First-principles data

Within r2SCAN, a neutral interstitial nitrogen atom in MgRhCu₂ intermetallic (P4/mmm) (32 atoms per supercell) is found to have a maximum atomic displacement in the host lattice of 0.111 angstrom.